DFT results

Q: What does r2SCAN+rVV10 give for CsTlI4 (P2_1/c, No. 14)?
A: The conventional cell volume is 1103 Å³ and the number of atoms in the cell is 24.

Q: What does r²SCAN give for SbAl4PAs4 (Imm2)?
A: The conventional cell volume is 485.7 Å³ and the number of formula units Z is 2.

Q: What does r2SCAN+rVV10 give for PrPt5 (P6/mmm)?
A: The conventional cell volume is 109.9 Å³ and the number of atoms in the cell is 6.

Q: What does SevenNet-0 (machine-learned potential) give for Ni2AgCu6Sn3 (Imm2, No. 44)?
A: The conventional cell volume is 348.4 Å³, the number of formula units Z is 2 and the volume per atom is 14.51 Å³.

Task: estimate the r²SCAN result for Na2AlBS4 (I-4, No. 82).
Answer: conventional cell volume (16 atoms) 312.2 Å³

Q: What does r²SCAN give for nisbite (NiSb2)?
A: The conventional cell volume is 126.4 Å³ and the number of atoms in the cell is 6.

Task: estimate the MACE-MPA-0+D3(BJ) (machine-learned potential) result for BaCaTi2O6 (I-42m).
Answer: conventional cell volume (20 atoms) 243.0 Å³ and volume per atom 12.15 Å³

Task: estimate the r²SCAN result for NbPd2 (Immm, No. 71).
Answer: conventional cell volume (6 atoms) 93.48 Å³ and volume per atom 15.58 Å³

Task: estimate the PBE result for MnVN2 (R-3m, No. 166).
Answer: conventional cell volume (hexagonal axes, Z = 3) 104.8 Å³

Task: estimate the HSE12s result for La2CSe (P63/mmc).
Answer: conventional cell volume 199.1 Å³ and number of formula units Z 2

Task: estimate the r²SCAN result for RhNbO4 (I41md).
Answer: conventional cell volume (24 atoms) 269.0 Å³

Task: estimate the r²SCAN result for V12AlSn3 (Fm-3, No. 202).
Answer: conventional cell volume (64 atoms) 943.5 Å³ and volume per atom 14.74 Å³